DFT results

r²SCAN+U gives Sr<sub>2</sub>LaV<sub>3</sub>O<sub>9</sub> (space group C2/m, #12) a formation energy relative to the convex hull of 8 meV atom⁻¹ and a calculated density of 5.80 g cm⁻³. r²SCAN+U gives CoPdF<sub>6</sub> (space group R-3, #148) a formation energy relative to the convex hull of 0.0 meV atom⁻¹ and a calculated density of 4.80 g cm⁻³. r²SCAN+U predicts that BaPuO<sub>4</sub>(OH)·H<sub>2</sub>O (space group P-1, #2) has a formation energy relative to the convex hull of 18 meV atom⁻¹ and a calculated density of 5.60 g cm⁻³. r²SCAN+rVV10 gives MgIn2I6 (space group R3) a formation energy relative to the convex hull of 51 meV atom⁻¹, an E<sub>coh</sub> per atom of 2.51 eV/atom, a calculated density of 4.68 g cm⁻³ and a spin-orbit-corrected formation energy per atom of -0.734 eV/atom. r²SCAN gives GeOSe (space group Cc, #9) a formation energy relative to the convex hull of 122 meV atom⁻¹, an E<sub>coh</sub> per atom of 4.03 eV/atom and a calculated density of 4.15 g cm⁻³. r²SCAN+U predicts that FrMnF<sub>3</sub> (space group R-3m, #166) has a formation energy relative to the convex hull of 9 meV atom⁻¹, a calculated density of 6.01 g cm⁻³ and a spin-orbit-corrected formation energy per atom of -2.963 eV/atom. r²SCAN predicts that Eu<sub>3</sub>Rh<sub>2</sub>H<sub>12</sub> (space group P-3m1, #164) has a formation energy relative to the convex hull of 0.0 meV atom⁻¹, an E<sub>coh</sub> per atom of 3.26 eV/atom and a calculated density of 5.98 g cm⁻³. r²SCAN predicts that YScOSe<sub>2</sub> (space group P4/nmm, #129) has a formation energy relative to the convex hull of 88 meV atom⁻¹, an E<sub>coh</sub> per atom of 5.83 eV/atom and a calculated density of 4.94 g cm⁻³.